Calculated properties

orthorhombic Ba2Pd3Si5 (#72) / r²SCAN / volume: 19.9 Å³/atom